Simulation summary

According to r²SCAN, HfTiCo2Ir2Al2 (P-4m2) has a volume of the unit cell of 113.2 Å³ and a number of formula units Z of 1.